We ran r2SCAN+rVV10 on AgYSr<sub>2</sub>Se<sub>4</sub> in No. 10 and found that its electron effective mass m<sub>e</sub>* along the b direction is 0.29 m_e, its [101]-direction electron mass is 0.35 m_e and its [10−1]-direction electron mass is 7.1 m_e.

We ran DFT-PBEsol on In2GaAlAs3P in Cm, no. 8 (+1% equibiaxial strain in (001)) (remark: without LO-TO splitting) and found that its top zone-centre optical mode is 342 1/cm.

We ran r2SCAN+SOC on BaAu2SnSe3S in P1 and found that its energy separation of the spin-split valence bands is 25 meV, its k-linear spin-splitting coefficient of the valence band is 0.31 eV Å, its conduction band spin-splitting energy is 5 meV and its conduction band spin splitting parameter α<sub>c</sub> is 0.22 eV Å.

We ran r2SCAN+U on the (01-15) face of delafossite FeAgO<sub>2</sub> in No. 166 (half a layer of Ag termination above O, from the bulk band edges) and found that its surface electron affinity is 3.4 eV.

When Ba2CeNbO6 in C2/m is calculated with r2SCAN+U, the electron occupation of the 4d subshell per niobium atom is 2.5, the centroid of the occupied Nb 4d PDOS (E<sub>VBM</sub> = 0) is -6.05 eV, the electron occupation of the 2p subshell per oxygen atom is 5.0 and the centroid of the occupied O 2p PDOS (E<sub>VBM</sub> = 0) is -4.52 eV.

When ZnSiAs<sub>2</sub>(100) [I-42d]/ZnGeAs<sub>2</sub>(100) [I-42d], fit 3 is calculated with r2SCAN+rVV10 with dielectric-dependent hybrid r2SCAN band edges (remark: not checked against measurements), the ΔE<sub>v</sub> (ZnSiAs<sub>2</sub> relative to ZnGeAs<sub>2</sub>) is -0.28 eV and the ΔE<sub>c</sub> (ZnSiAs<sub>2</sub> relative to ZnGeAs<sub>2</sub>) is 0.52 eV.

We ran DFT-r2SCAN on In substituting for Cd in RaCd2Sb2 in P-3m1 (1 in 12) and found that its energy of substitution is 0.5 eV.

When a PtAl<sub>2</sub>/Si(100) Schottky contact is calculated with DFT-r2SCAN, the areal energy density of the interface is 0.98 J/m2.